First-principles data

crystal  space group  functional  result
MgCeLuGe2  Cmmm  SevenNet-l3i5 (machine-learned potential)  cell volume 454.8 Å³; number of atoms in the cell 20
Cu3SbSe4  I-42m  r²SCAN  conventional cell volume 362.1 Å³; number of formula units Z 2; volume per atom 22.63 Å³